DFT results

According to WC, InGaN2 (P3m1) has a cell volume of 53.63 Å³ and a number of formula units Z of 1. According to r2SCAN+D3(BJ), tetragonal Ru2Cu3 (I4/mmm, No. 139) has a unit-cell volume (10 atoms) of 122.5 Å³. According to r2SCAN+rVV10, tetragonal Cd6InSb4I3 (I-4m2, No. 119) has a unit cell volume (Z = 2) of 1024 Å³. At the r2SCAN+D3 level, cubic Ni2NbAl (Fm-3m, No. 225) shows a conventional cell volume (Z = 4) of 207.4 Å³.